Computed values

## MoInO₄ (space group Cmmm), (111) slab, outermost layer O, subsurface O and InMo
r2SCAN+U results
surface energy per unit area: 1.16 J m⁻²